| Compound | Symmetry | Method | Result |
|---|---|---|---|
| monoclinic C10H4Bi2S2 | P21/c | rVV10 | volume of the conventional unit cell (36 atoms) 518.5 Å³ |
| hexagonal Sc2CS | P63/mmc | PBEsol | volume of the conventional unit cell (8 atoms) 119.0 Å³ |
| tetragonal HfZr2SnO8 | P-42m | Hartree-Fock | volume of the conventional unit cell (12 atoms) 134.4 Å³ |
| ZrPtSe4 | P2/m | r²SCAN+D3(BJ) | volume of the conventional unit cell 140.3 Å³; number of formula units Z 1 |
| tetragonal Cs2AgAuC4 | I4/mmm | HSE06 | volume of the conventional unit cell 493.1 Å³; number of formula units Z 2; volume per atom 30.82 Å³ |
| hexagonal SrAgP | P63/mmc | PET-OMAD-S (machine-learned potential) | volume of the conventional unit cell (Z = 2) 135.0 Å³ |
| trigonal CdSnMoO6 | P312 | PET-OMat-S (machine-learned potential) | volume of the conventional unit cell 119.8 Å³; number of atoms in the cell 9 |
| tetragonal TlInSe2 | - | HSE06 | volume of the conventional unit cell (16 atoms) 465.8 Å³; volume per atom 29.11 Å³ |
| hexagonal Y2NiP2 | P63/mmc | r2SCAN | volume of the conventional unit cell (Z = 2) 191.1 Å³ |
| rhombohedral Tl8B2Se6BrCl | R3m | r2SCAN | volume of the conventional unit cell (hexagonal axes) 1668 Å³; number of formula units Z 3; volume per atom 30.88 Å³ |
| tetragonal Mn2Th3N6 | I4/mmm | r2SCAN | volume of the conventional unit cell 289.5 Å³; number of formula units Z 2; volume per atom 13.16 Å³ |
| trigonal Mg3CdZn2O6 | P3m1 | SevenNet-l3i5 (machine-learned potential) | volume of the conventional unit cell (Z = 1) 156.5 Å³ |